compound; symmetry; system; method; DMFT magnetic-ion character of the band-edge states (lesser of the two edge values, 0 if there is no gap or a broad band defines it) [%]
Co3Ni4Ge; R-3m; double counting: fixed, bands: r2scan, kelvin: 600; r2SCAN+DMFT at 600 K with a fixed double counting; 0.00
BaNb4O6; P4/mmm; double counting: fixed, bands: pbesol, kelvin: 600; PBEsol+DMFT at 600 K with no U on the anions and a fixed double counting; 0.00
NiPd5Hg4; P4/mmm; -; r2SCAN+DMFT at 600 K with a fixed double counting; 0.00
Al3Fe4Ge; I4/mmm, no. 139; double counting: fixed, bands: pbesol, kelvin: 600; PBEsol+DMFT at 600 K with a fixed double counting; 0.00